Computed values

SiC, Cl migration by the interstitial mechanism, 4H, charge +1 / HSE06 hybrid DFT (remark: this method missed its lab check) / migration barrier (within the (0 0 1) plane) 2.10 eV
rutile O2Ti (space group P4_2/mnm), Hf hopping between interstitial positions, net charge +4 / r2SCAN meta-GGA (remark: In r2SCAN a form with the displaced host atom further from the guest, or the host further rearranged, lies up to 0.6 eV below the lowest compact form) / migration barrier (along [0 0 1]) 1.37 eV / upper bound on the migration barrier (in all three dimensions) 1.41 eV
HfO2, Ag migration by the interstitial mechanism, polar orthorhombic, charge 0, unpaired electrons: 1 / RPA+ on r2SCAN's orbitals (remark: The program warned of lost_moment; this method missed its lab check) / migration barrier (along [0 0 1]) 1.29 eV